Formula, Symmetry, Case, Functional, Average DOS within approximately ±0.2 eV of the Fermi level [states/eV per atom]
orthorhombic HfRh₅, No. 65, external pressure of 6 GPa, r2SCAN meta-GGA, 1.030